K2EuSi4O10 in P-1 / r2SCAN / energy above the hull (EAH) 0.0 meV per atom / E_coh per atom 5.93 eV/atom / calculated density 3.12 g/cm^3
C6H4BrNO in P21/c, No. 14, at 2 GPa / SCAN0 / theoretical E_gap 4.95 eV